Simulation summary

Li5YS4 (P2/m); r2SCANh; volume of the conventional unit cell (Z = 1) 173.9 Å³
As2S5 (Fdd2); r2SCAN; volume of the conventional unit cell 1695 Å³; number of atoms in the cell 56
Zr24IrO47 (P1); r2SCAN; unit-cell volume 869.8 Å³; number of formula units Z 1
Cd2SnPbPAs3 (P1); r2SCAN-L; unit cell volume (8 atoms) 230.0 Å³
wurtzite BP; rVV10; volume of the unit cell (Z = 2) 47.49 Å³
stannite Cu2CdGeSe4 (I-42m); PBEsol; conventional cell volume (Z = 2) 362.1 Å³; volume per atom 22.63 Å³
In3AlP4 (P-4m2); GFN1-xTB (tight binding); volume of the conventional unit cell 200.6 Å³; number of formula units Z 1
CSi11 (C2); GFN1-xTB (tight binding); unit cell volume (24 atoms) 474.2 Å³
Lu2IrAl3 (P6_3/mmc); r2SCAN; volume of the conventional unit cell 217.1 Å³; number of formula units Z 2; volume per atom 18.09 Å³
K2NaNbSe4 (I-42m); AM05; unit-cell volume (16 atoms) 484.7 Å³
body-centered cubic Co; PBEsol; cell volume 21.07 Å³; number of atoms in the cell 2; volume per atom 10.54 Å³
Mg6Zn2BN (P4/mmm); PBE; unit cell volume 174.4 Å³; number of atoms in the cell 10